{"formula": "tetragonal LaN2NbS", "sg": "P4mm", "xc": "DFT-PBE", "conventional cell volume (5 atoms) [Å³]": 90.85}
{"formula": "monoclinic CCo2La8", "sg": "C2/m", "xc": "DFT (r2SCAN)", "cell volume (22 atoms) [Å³]": 662.2, "volume per atom [Å³]": 30.10}
{"formula": "monoclinic As3Ga3HgSe2Zn", "sg": "Cm", "xc": "r2SCAN+rVV10", "cell volume [Å³]": 471.6, "number of atoms in the cell": 20}
{"formula": "rhombohedral scandium sesquiselenide (Sc2Se3)", "sg": "R-3m", "xc": "DFT (r2SCAN)", "unit cell volume (hexagonal axes, 15 atoms) [Å³]": 375.5}